formula & symmetry & theory & plasma frequency [eV] & rms Fermi velocity [×10⁵ m/s] & resistivity times mean free path [×10⁻¹⁶ Ω m²] & lowest plasma frequency [eV] & highest plasma frequency [eV] & resistivity times mean free path along best axis [×10⁻¹⁶ Ω m²] \\
\hline
Al₁₃Ba₇ & P3̄m1, #164 & r²SCAN & 2.98 & 5.14 & 32.7 & 1.40 & 3.51 & 25.0 \\
Ba₆S₅ & C2/m, #12 & r2SCAN+rVV10 & 1.94 & 3.73 & 50.8 & 1.76 & 2.17 & 40.5 \\